- monoclinic Li₂MnVF₆ [P2/c]: r2SCAN+U magnetic moment per formula unit 0.00 μB